| compound | symmetry | theory | result |
|---|---|---|---|
| ScPd5Si | No. 123 | r2SCAN | energy above hull 0.0 meV/atom; cohesive energy 5.01 eV/atom; states at Fermi level 0.16 per eV per atom; unenhanced Sommerfeld coefficient 2.59 mJ/(mol K²); density 9.29 g/cm³ |
| Ra2SrMoO6 | No. 87 | r²SCAN+U, harmonic | vibrational entropy at 298 K by r2SCAN+U 289 J/(mol K); lowest phonon among the waves that double the cell (negative if imaginary) by r2SCAN+U 43 cm⁻¹; ratio of the lowest phonon gap's upper edge to its lower (1 if there is no gap) by r2SCAN+U 1.33; highest phonon at Γ without the LO shift by r2SCAN+U 785 cm⁻¹; most imaginary phonon (negative, or 0 if there is none) by r2SCAN+U 0 cm⁻¹; lowest optical phonon at Γ (negative if imaginary) by r2SCAN+U 34 cm⁻¹ |
| Zn5Al | No. 12 | r2SCAN | energy above hull 34 meV/atom; cohesive energy 1.79 eV/atom; states at Fermi level 0.28 per eV per atom; unenhanced Sommerfeld coefficient 4.02 mJ/(mol K²); density 6.67 g/cm³ |
| Ag3MoBr2Cl6 | C2/m | r²SCAN+U+rVV10 | energy above hull 19 meV/atom; states at Fermi level 0.19 per eV per atom; unenhanced Sommerfeld coefficient 5.4 mJ/(mol K²); density 4.55 g/cm³ |